First-principles data

At the r2SCAN level, MoIn2Ba3O9 in Immm, no. 71 (remark: without LO-TO splitting) shows a top zone-centre optical mode of 800 cm-1.
At the r2SCAN level, Al2Na2SiS6 in Cc, no. 9 shows a NN Si–S separation of 2.10 Å, a NN Al–S separation of 2.25 Å and a NN Na–S separation of 2.77 Å.